DFT results

Formula; Symmetry; Functional; Result
monoclinic K₂SmP₂S₇; C2; r2SCAN+rVV10; "mean force-constant self-term for K 25 N/m; mean force-constant self-term for Sm 130 N/m; mean force-constant self-term for P 393 N/m; mean force-constant self-term for S 147 N/m"
CaY4Si3O13; P63; r2SCAN; "mean force-constant self-term for Ca 130 N/m; mean force-constant self-term for Y 217 N/m; mean force-constant self-term for Si 772 N/m; mean force-constant self-term for O 276 N/m"
InAlTe3; Cc; r2SCAN+rVV10; "mean force-constant self-term for In 114 N/m; mean force-constant self-term for Al 133 N/m; mean force-constant self-term for Te 102 N/m"
monoclinic CuInTeS; Cc; r2SCAN+rVV10; "mean force-constant self-term for Cu 63 N/m; mean force-constant self-term for In 130 N/m; mean force-constant self-term for Te 126 N/m; mean force-constant self-term for S 137 N/m"
hexagonal Zr₂V₃Ru; P6₃/mmc; r2SCAN; "mean force-constant self-term for Zr 161 N/m; mean force-constant self-term for V 137 N/m; mean force-constant self-term for Ru 183 N/m"
rhombohedral Ag₂TeCl₆; R3̄; r2SCAN+rVV10; "mean force-constant self-term for Ag 36 N/m; mean force-constant self-term for Te 191 N/m; mean force-constant self-term for Cl 57 N/m"
tetragonal TmBi₂O₄I; P4/mmm; r2SCAN; "mean force-constant self-term for Tm 170 N/m; mean force-constant self-term for Bi 213 N/m; mean force-constant self-term for O 153 N/m; mean force-constant self-term for I 45 N/m"
tetragonal BiNiIrO₆; P4₂nm; r2SCAN+U; "mean force-constant self-term for Bi 342 N/m; mean force-constant self-term for Ni 195 N/m; mean force-constant self-term for Ir 684 N/m; mean force-constant self-term for O 215 N/m"
cubic Sr₂Ge; Fm3̄m; r2SCAN; "mean force-constant self-term for Sr 53 N/m; mean force-constant self-term for Ge 60 N/m"
tetragonal SrPdSn₃; I4mm; r2SCAN; "mean force-constant self-term for Sr 37 N/m; mean force-constant self-term for Pd 112 N/m; mean force-constant self-term for Sn 92 N/m"
AgCdGaTe3; Cm; r2SCAN+rVV10; "mean force-constant self-term for Ag 55 N/m; mean force-constant self-term for Cd 78 N/m; mean force-constant self-term for Ga 117 N/m; mean force-constant self-term for Te 114 N/m"
monoclinic MgNiSi₂O₆; C2/c; r2SCAN+U; "mean force-constant self-term for Mg 159 N/m; mean force-constant self-term for Ni 217 N/m; mean force-constant self-term for Si 724 N/m; mean force-constant self-term for O 330 N/m"
tetragonal EuBr₂; P4/n; r2SCAN+rVV10; "mean force-constant self-term for Eu 65 N/m; mean force-constant self-term for Br 53 N/m"
orthorhombic SrMg₁₄VO₁₆; Pmmm; r2SCAN+U; "mean force-constant self-term for Sr 347 N/m; mean force-constant self-term for Mg 162 N/m; mean force-constant self-term for V 308 N/m; mean force-constant self-term for O 182 N/m"
MgSnTeO6; P-31c; r2SCAN; "mean force-constant self-term for Mg 95 N/m; mean force-constant self-term for Sn 459 N/m; mean force-constant self-term for Te 768 N/m; mean force-constant self-term for O 245 N/m"
β-Li₂SnO₃; -; r2SCAN; "mean force-constant self-term for Li 43 N/m; mean force-constant self-term for Sn 470 N/m; mean force-constant self-term for O 191 N/m"
orthorhombic AgPtRhO₄; Imma; r2SCAN; "mean force-constant self-term for Ag 69 N/m; mean force-constant self-term for Pt 624 N/m; mean force-constant self-term for Rh 495 N/m; mean force-constant self-term for O 246 N/m"
monoclinic Cd(H₂PO₄)₂·2H₂O; P2₁/c; r2SCAN+rVV10; "mean force-constant self-term for Cd 148 N/m; mean force-constant self-term for H 220 N/m; mean force-constant self-term for P 1047 N/m; mean force-constant self-term for O 435 N/m"
SrCa4Se5; C2/m; r2SCAN+rVV10; "mean force-constant self-term for Sr 94 N/m; mean force-constant self-term for Ca 77 N/m; mean force-constant self-term for Se 84 N/m"
Zn5Te4S; Imm2; r2SCAN+rVV10; "mean force-constant self-term for Zn 92 N/m; mean force-constant self-term for Te 133 N/m; mean force-constant self-term for S 124 N/m"
tetragonal Ag₂MnInS₄; I4̄; r2SCAN; "mean force-constant self-term for Ag 53 N/m; mean force-constant self-term for Mn 134 N/m; mean force-constant self-term for In 141 N/m; mean force-constant self-term for S 115 N/m"
Sr2CaO3; Fddd; r2SCAN; "mean force-constant self-term for Sr 135 N/m; mean force-constant self-term for Ca 119 N/m; mean force-constant self-term for O 99 N/m"
olivine-type Li₂ZnBr₄; -; r2SCAN; "mean force-constant self-term for Li 17 N/m; mean force-constant self-term for Zn 110 N/m; mean force-constant self-term for Br 61 N/m"
tetragonal ZnIrSbO₆; P4₂nm; r2SCAN; "mean force-constant self-term for Zn 157 N/m; mean force-constant self-term for Ir 702 N/m; mean force-constant self-term for Sb 466 N/m; mean force-constant self-term for O 243 N/m"